As measured, Au (Fm-3m) has a bulk modulus of 165 GPa (typical value). PET-OMAD-S (machine-learned potential) gives 4H-Au [P63/mmc] a compression modulus of 162 GPa. HSE06 gives Mn2NiLiF7 [P-1] a maximum local moment m_max of 4.23 μB, a net magnetization of 0.70 T and a magnetic energy difference ΔE = E_other − E_FM (lowest-energy other order) of -18 meV per magnetic atom. r2SCAN predicts that zircon-type LuVO4 [I41/amd] has an ε_elec from r2SCAN of 4.14. PBE gives CdGeN2 [R-3m] a cell volume per atom of 11.4 Å³ per atom. r2SCAN predicts that SrIn6 [P4/nbm] has a density ρ of 6.50 g/cm^3, a cohesive energy of 2.61 eV atom⁻¹ and a DOS at the Fermi level of 0.35 per eV per atom. PBE predicts that U2As3 [Pnma] has a cell volume per atom of 22.8 Å³ per atom. r2SCAN gives Cs3Si2O8H5 [Cm] a density ρ of 3.46 g/cm^3, a formation energy with respect to competing phases of 12 meV atom⁻¹ and a cohesive energy of 4.51 eV atom⁻¹. r2SCAN predicts that Fe3Sr2O6Te [I4/mmm] has a cell volume per atom of 19.7 Å³ per atom.